r2SCAN run on Co₆Ge₂Si [P6̄] (remark: another spin order may be lower) finished: magnetic moment = 7.15 μB/formula unit
SOGGA11-X run on MnAg₂F₆ [C2/m] finished: total magnetic moment = 3.00 μB/formula unit
PBE run on Ru3Rh3Sn2B [P-62m] finished: magnetic moment = 0.00 μB per formula unit
r2SCAN run on GeSe₂O₆ [Pa3̄] finished: net moment = 0.00 μB per formula unit
r2SCAN run on Au₂Cu₆Rh [Amm2] finished: total spin moment per formula unit = 0.42 μB
PBEsol run on C14 Mn₂Nb (remark: the magnetic order is undecided) finished: net moment = 0.00 μB per formula unit
r2SCAN+U+rVV10 run on Cr₂CaCs₃Br₉ [P3̄m1] finished: magnetic moment = 8.00 μB/formula unit
r2SCAN run on SnPdLa [P6₃/mmc] finished: total magnetic moment per formula unit = 0.50 μB
r2SCAN+rVV10 run on Cs2C2O4 [P21/c] finished: total magnetic moment = 0.00 μB per formula unit
HSE06 run on RbH₂PO₂ [Imm2] finished: magnetic moment = 0.00 μB per formula unit
r2SCAN+rVV10 run on SnInCuS₄ thiospinel [Imma] finished: magnetic moment per formula unit = 0.00 μB
HISS run on VNi7 [Fm-3m] finished: total magnetic moment = 8.90 μB/formula unit